Q: What does HSE06 give for Mg2Cu3Bi in R-3m?
A: The calculated band gap is 0.0 eV.

Q: What does r2SCAN give for CuScS2 in P3m1?
A: The electronic permittivity is 9.35, the ionic permittivity is 8.72, the refractive index is 3.06, the birefringence is 0.001, the reflectance below the gap is 0.257 and the electronic polarisability is 12.7 Å³ per formula unit.